Crystal; Symmetry; Theory; Logarithmic volume derivative of the magnetic moment; Incompressibility K [GPa]; lab value
Cr1 Fe2 N1 Pt1; P4/mmm; r²SCAN; 0.88; 183; -
Bi2 Mg1 O6 Rh1; P21/c; r²SCAN; 0.06; 107; -
Ce1 Ga6 Pd1; P4/mmm; r²SCAN; 0.42; 87.3; -
Co2 Ga2 Y1; I4/mmm; r²SCAN; 2.62; 97.3; -
Au1 N1 Pd1 Sr2; P4/mmm; r²SCAN; 1.31; 65.0; -
Mn1 Pt2 Zn8; Immm; r²SCAN; 0.67; 116; -
Hf3Co8Au; P3m1; r²SCAN; 1.10; 175; -
Ir1 Ni6 Zn1; P4/mmm; r²SCAN; 1.47; 212; -
Co1 Gd1 Si3; I4mm; r²SCAN; 0.02; 129; -
Mn1 Pd8 Te2; C2/m; r²SCAN; 0.19; 97.3; -
Cu2 Rh1 Sc8; C2/m; r²SCAN; 0.97; 78.7; -
C1 Cr3 Ga1; Cmcm; r²SCAN; 2.41; 117; -
ThSb; Pm-3m; r2SCAN+rVV10; 2.49; 84.9; bulk modulus = 99 GPa (8-coordinate, high-pressure phase)
Ni6 Sc12 Sn1; Im-3; r²SCAN; 0.94; 81.5; -